DFT results

Compound; Space group; Case; Functional; Electronic specific heat coefficient [mJ/(mol K²)]
Y6CoBiSb; P-6; +3% biaxial strain in the (10-10) plane; PBEsol+DMFT; 37.917
TiMoSi; Pnma, No. 62; (001) surface, 4.0 Å film; PBEsol+DMFT; 7.233